DFT results

Formula	Space group	Functional	Remark	Result
monoclinic Fe2P3O10Cl	C2, #5	DFT (r2SCAN)	-	magnetic moment per formula unit 0.00 μB
Fe3NiSb7As	Pm	AM05	another spin order may be lower	magnetic moment per formula unit 1.72 μB
monoclinic NaCa2PuBr8	P2/m, #10	r2SCAN+rVV10	-	net magnetic moment 5.00 μB/formula unit
HgCdSiTe4	I-4	r2SCAN+rVV10	-	net moment 0.00 μB/formula unit
Si53Se	F-43m	DFT (r2SCAN)	-	total magnetic moment 0.00 μB per formula unit
monoclinic BeGa4S7	C2, #5	DFT (r2SCAN)	-	magnetic moment 0.00 μB/formula unit
rhombohedral GdAg3Se3	R-3, #148	DFT (r2SCAN)	-	magnetic moment 0.00 μB per formula unit
Ba2Ta15O32	R-3	r2SCANh	-	total spin moment 1.00 μB/formula unit
monoclinic CaZn2IrO6	C2/c, #15	DFT (r2SCAN)	-	net moment 0.00 μB/formula unit
monoclinic NaMgAlN2	P2/m, #10	r2SCANh	-	total spin moment 0.00 μB/formula unit
LiGa3Sb2S2	P-4m2	DFT (r2SCAN)	-	total spin moment 0.00 μB per formula unit
MgZnS2	P-4m2	r2SCANh	-	magnetic moment 0.00 μB/formula unit
hexagonal Sc3Sn	P63/mmc, #194	DFT (r2SCAN)	-	total magnetic moment per formula unit 2.38 μB
monoclinic CsRbAg2PdTe3	P21/m, #11	DFT (r2SCAN)	-	total spin moment 0.00 μB/formula unit
V2O3F	Imma	HSE06+D3	-	total magnetic moment 3.0 μB per formula unit
hexagonal TiGa2	P6/mmm, #191	DFT (PBE)	doubtful	net moment per formula unit 0.32 μB
orthorhombic Bi3Te	Pmm2, #25	r2SCAN+rVV10	-	net moment per formula unit 0.00 μB
hexagonal URu3B2	P6/mmm, #191	MS-B86bl	-	magnetic moment 1.28 μB/formula unit
BaNi2Sn2O7	I4/mmm	r2SCAN+U	-	magnetic moment per formula unit 0.00 μB
tetragonal Cr8Ir	I4/mmm, #139	DFT (r2SCAN)	-	net moment 0.00 μB/formula unit
orthorhombic BaNi10P6	Pnma, #62	DFT (r2SCAN)	-	magnetic moment per formula unit 0.00 μB
RbSnVCl6	P312	r2SCAN+U+rVV10	-	magnetic moment 2.00 μB/formula unit
cubic Mg7Ti	Fm-3m, #225	DFT (PBE)	other calculations of this phase find no net moment	total magnetization 1.56 μB per formula unit
monoclinic NiOsAs4	P2/m, #10	DFT (r2SCAN)	-	net moment per formula unit 0.00 μB